[r2SCAN+rVV10] Sb3SBr7 in Cm, monoclinic: in-plane electron mass = 0.36 m_e, electron DOS effective mass = 0.51 m_e, effective density of states at the conduction band edge at room temperature = 9.1e+18 per cm³, energy difference between the first and second conduction bands = 0.55 eV, m_h = 1.6 m_e, intralayer hole effective mass = 1.4 m_e
[r2SCAN+rVV10] Pb2SeS(21-34) slab in R-3m, rhombohedral: surface energy per unit area = 0.43 J m-2